When tetragonal Cu1 Ga1 Ge2 P4 [I-4] (temperature: 300) is calculated with Boltzmann equation in r2SCAN+rVV10, the average κ_lat (r2SCAN+vdW, 300 K) is 53.6 W/m·K, the minimum over directions of the lattice thermal conductivity κl at room temperature from r2SCAN Boltzmann transport is 51.08 W/m·K, the lattice thermal conductivity anisotropy ratio κ_max/κ_min at room temperature (BTE, r2SCAN) is 1.07, the r2SCAN BTE mode-averaged phonon linewidth normalized by frequency at room temperature is 0.55 % and the coherence fraction κC/(κP + κC) at room temperature from r2SCAN BTE calculations is 0.24 %.